compound, symmetry, functional, energy separation ΔE to the next valence band [eV]
RbTlCaBr₄ (rubidium thallium calcium bromide), "I4mm, No. 107", r2SCAN+rVV10, 0.02
Ba2B5O9Cl, Pnn2, r2SCAN, 0.00
C₂₈H₂₄N₆, "P-1, No. 2", r2SCAN+rVV10, 0.00
Na₄P₂Se₆, "C2/m, No. 12", r2SCAN+rVV10, 0.24
gallium antimonate, "I4₁md, No. 109", r2SCAN, 0.53
ClN₃Pb, "P2₁/m, No. 11", r2SCAN, 0.00
Sr₃SnCl₈ (strontium tin chloride), "I4/mmm, No. 139", r2SCAN+rVV10, 0.89
Cs₃LaU₂O₉ (cesium lanthanum uranium oxide), "P-3m1, No. 164", r2SCAN, 0.00
CsRbAuBr, R3m, r2SCAN+rVV10, 0.91
Cs2KScAt6, Fm-3m, r2SCAN+rVV10, 0.00
C₆H₆B₂O₄F₂, "P-1, No. 2", r2SCAN+rVV10, 0.46